Simulation summary

Task: estimate the DFT (LDA) result for Sn2Pd2TiSc [P-4m2, No. 115].
Answer: bulk modulus K 127 GPa

Task: estimate the r2SCAN+rVV10 result for Be3ZnTe4 [I-42m, No. 121].
Answer: bulk modulus K 59 GPa

Task: estimate the DFT (r2SCAN) result for Pt5Al3 [Cmmm].
Answer: bulk modulus K 223 GPa

Q: What does DFT (r2SCAN) give for Al2NiMn [P4/mmm, No. 123]?
A: The bulk modulus K is 126 GPa.

Task: estimate the DFT (r2SCAN) result for InPd6Hf [P4/mmm, No. 123].
Answer: bulk modulus K 174 GPa

Task: estimate the PBE+D3, Reuss's bound, as under hydrostatic pressure result for LTB [I41cd, No. 110].
Answer: bulk modulus K 35 GPa

Task: estimate the PET-OMat-S (machine-learned potential) result for AgNi2Fe [R-3m, No. 166].
Answer: bulk modulus K 146 GPa

Q: What does r2SCAN+rVV10 give for VTa2Te6 [C2/m, No. 12]?
A: The bulk modulus K is 31 GPa.

Task: estimate the DFT (r2SCAN) result for cesium sodium hexacyanocobaltate(III) [P21/c, No. 14].
Answer: bulk modulus K 22 GPa

Task: estimate the vdW-DF-cx result for delafossite cuprous chromite.
Answer: bulk modulus K 157 GPa
Experiment gives it a bulk modulus of 156 GPa (delafossite, powder, 298 K, 3rd-order Birch-Murnaghan fit, high-pressure XRD).

Q: What does DFT (r2SCAN) give for RhCu3F9 [Cc, No. 9]?
A: The bulk modulus K is 40 GPa.

Task: estimate the DFT (r2SCAN) result for RhNi3Si4 [Pmn21, No. 31].
Answer: bulk modulus K 189 GPa

Task: estimate the DFT (r2SCAN) result for Rh2YSi2 [P4/nmm, No. 129].
Answer: bulk modulus K 168 GPa

Q: What does r2SCAN+U+rVV10 give for MnK4Br6 [R-3c, No. 167]?
A: The bulk modulus K is 19 GPa.

Q: What does DFT (r2SCAN) give for perovskite-type rubidium niobate [Amm2, No. 38]?
A: The bulk modulus K is 94 GPa.

Q: What does DFT-PBEsol give for Zn4Pd2Y [P42/mnm, No. 136]?
A: The bulk modulus K is 114 GPa.